First-principles data

Within MACE-MPA-0+D3(BJ) (machine-learned potential), β-GaS (space group P63/mmc) is found to have a conventional cell volume (Z = 4) of 176.7 Å³ and a volume per atom of 22.09 Å³.
Mo3TlTe3 (space group P63/m) was studied in DFT (PBE), where its unit cell volume (Z = 2) equals 379.1 Å³ and its volume per atom equals 27.08 Å³.